With DFT (r2SCAN), we obtain for Y6Rh2S in P21/c, no. 14 a states at the Fermi level per eV per atom of its element (Y 4d) of 1.01, a states at the Fermi level per eV per atom of its element (Rh 4d) of 0.33 and a states at the Fermi level per eV per atom of its element (S 3p) of 0.067.

With DFT (r2SCAN), we obtain for NbVGaC in P-6m2, no. 187 a states at the Fermi level per eV per atom of its element (Nb 4d) of 0.49, a states at the Fermi level per eV per atom of its element (V 3d) of 1.13, a states at the Fermi level per eV per atom of its element (Ga 4s) of 0.004, a states at the Fermi level per eV per atom of its element (Ga 4p) of 0.14 and a states at the Fermi level per eV per atom of its element (C 2p) of 0.052.

Calculations on Mg8PdAu2 in C2/m, no. 12 with DFT (r2SCAN) yield a states at the Fermi level per eV per atom of its element (Pd 4d) of 0.10 and a states at the Fermi level per eV per atom of its element (Au 5d) of 0.032.

With DFT (r2SCAN), we obtain for ScIr3B3 in P63/m, no. 176 a states at the Fermi level per eV per atom of its element (Sc 3d) of 0.34, a states at the Fermi level per eV per atom of its element (Ir 5d) of 0.41 and a states at the Fermi level per eV per atom of its element (B 2p) of 0.21.

Calculations on Rh2Zn13 in P-1 with DFT (r2SCAN) yield a states at the Fermi level per eV per atom of its element (Rh 4d) of 0.49 and a states at the Fermi level per eV per atom of its element (Zn 3d) of 0.007.

With DFT (r2SCAN), we obtain for La3Sn5 in Cmcm a states at the Fermi level per eV per atom of its element (La 5d) of 0.72, a states at the Fermi level per eV per atom of its element (La 4f) of 0.18, a states at the Fermi level per eV per atom of its element (Sn 5s) of 0.084 and a states at the Fermi level per eV per atom of its element (Sn 5p) of 0.44.

With r2SCAN+rVV10, we obtain for Bi3Sb in Pmm2, no. 25 a states at the Fermi level per eV per atom of its element (Bi 6s) of 0.010, a states at the Fermi level per eV per atom of its element (Bi 6p) of 0.061, a states at the Fermi level per eV per atom of its element (Sb 5s) of 0.008 and a states at the Fermi level per eV per atom of its element (Sb 5p) of 0.072.

With DFT (r2SCAN), we obtain for Ba2PdAu4Ge3 in P-4m2, no. 115 a states at the Fermi level per eV per atom of its element (Ba 5d) of 0.47, a states at the Fermi level per eV per atom of its element (Pd 4d) of 0.39, a states at the Fermi level per eV per atom of its element (Au 5d) of 0.14, a states at the Fermi level per eV per atom of its element (Ge 4s) of 0.036 and a states at the Fermi level per eV per atom of its element (Ge 4p) of 0.70.

Calculations on ZnNi2Se3 in P-3m1 with DFT (r2SCAN) yield a states at the Fermi level per eV per atom of its element (Zn 3d) of 0.003, a states at the Fermi level per eV per atom of its element (Ni 3d) of 0.17 and a states at the Fermi level per eV per atom of its element (Se 4p) of 0.13.

With DFT (r2SCAN), we obtain for Ni3Sb2Se2 in C2/m, no. 12 a states at the Fermi level per eV per atom of its element (Ni 3d) of 0.66, a states at the Fermi level per eV per atom of its element (Sb 5s) of 0.096, a states at the Fermi level per eV per atom of its element (Sb 5p) of 0.37 and a states at the Fermi level per eV per atom of its element (Se 4p) of 0.54.

With DFT (r2SCAN), we obtain for MgPd3Sn3 in R-3, no. 148 a states at the Fermi level per eV per atom of its element (Pd 4d) of 0.15, a states at the Fermi level per eV per atom of its element (Sn 5s) of 0.046 and a states at the Fermi level per eV per atom of its element (Sn 5p) of 0.32.

Calculations on V6MnFe in Pm-3, no. 200 with DFT (r2SCAN) yield a states at the Fermi level per eV per atom of its element (V 3d) of 0.69, a states at the Fermi level per eV per atom of its element (Mn 3d) of 0.85 and a states at the Fermi level per eV per atom of its element (Fe 3d) of 0.68.

With DFT (r2SCAN), we obtain for Hf2PdPt9 in P4/mmm a states at the Fermi level per eV per atom of its element (Hf 5d) of 0.29, a states at the Fermi level per eV per atom of its element (Pd 4d) of 1.12 and a states at the Fermi level per eV per atom of its element (Pt 5d) of 0.77.

Calculations on Nb2FeRu5B2 in P4/mbm, no. 127 with DFT (r2SCAN) yield a states at the Fermi level per eV per atom of its element (Nb 4d) of 0.58, a states at the Fermi level per eV per atom of its element (Fe 3d) of 0.33, a states at the Fermi level per eV per atom of its element (Ru 4d) of 0.44 and a states at the Fermi level per eV per atom of its element (B 2p) of 0.088.

Calculations on TiZn5 in Cmmm with DFT (r2SCAN) yield a states at the Fermi level per eV per atom of its element (Ti 3d) of 1.50 and a states at the Fermi level per eV per atom of its element (Zn 3d) of 0.011.

With DFT (r2SCAN), we obtain for Hf2TaVGe2 in Immm, no. 71 a states at the Fermi level per eV per atom of its element (Hf 5d) of 0.45, a states at the Fermi level per eV per atom of its element (Ta 5d) of 0.44, a states at the Fermi level per eV per atom of its element (V 3d) of 0.85, a states at the Fermi level per eV per atom of its element (Ge 4s) of 0.003 and a states at the Fermi level per eV per atom of its element (Ge 4p) of 0.081.